{"compound": "BiGaS3", "space_group": "Ama2", "method": "r2SCAN+rVV10", "remark": "elastically unstable", "elastic constant (C44) [GPa]": -9.4, "elastic constant (C55) [GPa]": 28.6, "elastic constant (C66) [GPa]": -10.9}
{"compound": "ordered Ga0.8Al0.2As", "space_group": "I-4", "method": "HISS", "mean electron effective mass [electron masses]": 0.09}
{"compound": "CsRb2InP2", "space_group": "Ibam", "method": "r2SCAN+rVV10", "energy above hull [meV/atom]": 30, "cohesive energy [eV/atom]": 2.53, "density [g/cm³]": 3.77}
{"compound": "scheelite-type YVO4", "space_group": "I41/a", "system": "+2.4% biaxial strain in the (100) plane, other dimensions held", "method": "r²SCAN", "calculated band gap [eV]": 3.1, "measured": "unstrained YVO4 (I41/amd): band gap 3.7 eV (host lattice of activated phosphor)"}
{"compound": "AuCrTe2", "space_group": "R-3m", "method": "r2SCAN+rVV10", "log moment slope with log volume": 0.68, "hydrostatic bulk modulus [GPa]": 47.1}
{"compound": "Ti4RuAu", "space_group": "P4/mmm", "method": "r²SCAN", "density of states within about 0.2 eV of the Fermi level [states/eV per atom]": 0.560}
{"compound": "MgTl2Te4", "space_group": "R-3m", "method": "BEEF-vdW", "lowest optical phonon at the zone centre (negative if imaginary) [cm⁻¹]": 16.17}
{"compound": "Pd6Au5Zn", "space_group": "Cmmm", "method": "r²SCAN", "states at Fermi level with spin-orbit coupling [per eV per atom]": 0.32}
{"compound": "Ti3MoC4", "space_group": "R-3m", "system": "neutral v_Mo center, periodic cell with 32 atoms", "method": "r²SCAN", "mean outward shift of the defect site's first shell of neighbours [Å]": 0.031, "largest shift of a host atom [Å]": 0.052}
{"compound": "Pd4PtSn", "space_group": "Cmmm", "method": "r²SCAN", "remark": "metallic, and in good metals electrons carry most of the heat", "bulk over shear modulus": 3.74, "longitudinal sound speed [km/s]": 4.36, "transverse sound speed [km/s]": 1.94, "mean sound speed [km/s]": 2.19, "Debye temperature [K]": 260, "minimum lattice thermal conductivity [W/(m K)]": 0.73}
{"compound": "GaP (100) (F-43m) on a BaSe3 (001) (P-42_1m) substrate", "method": "r2SCAN+rVV10", "work of separation [J/m²]": 1.92, "shortest distance across [Å]": 2.20, "interface dipole [eV]": 0.47}
{"compound": "Re2C", "space_group": "P6_3/mmc", "method": "optB86b-vdW", "formation energy [eV per atom]": -0.1}
{"compound": "ZrCuSn", "space_group": "P63/mmc", "method": "r²SCAN", "quadrupole coupling size (Cu) [MHz]": 2.98, "highest NQR line (Cu) [MHz]": 1.49, "field gradient Vzz (Sn) [×10²¹ V/m²]": 8.41, "field gradient's asymmetry (Sn)": 0.00}
{"compound": "TiCoNiSn", "space_group": "F-43m", "method": "r²SCAN", "reflectance (450 nm) [%]": 47, "reflectance (550 nm) [%]": 45, "reflectance (633 nm) [%]": 40, "reflectance (650 nm) [%]": 40}
{"compound": "Mg2Pb5S4Se3", "space_group": "Cm", "system": "Bi_Se center (site 2 of 3), 1 in every 9 substituted", "method": "LDA", "remark": "doubtful: it includes the strain energy of another functional's geometry", "substitution energy [eV]": 2.7}
{"compound": "Sr2TiIrO6", "space_group": "C2/m", "system": "at T = 300 K", "method": "r²SCAN", "median free path (heat carriers) [nm]": 6.4, "median speed (heat carriers) [km/s]": 3.1, "median lifetime (heat carriers) [ps]": 2.6}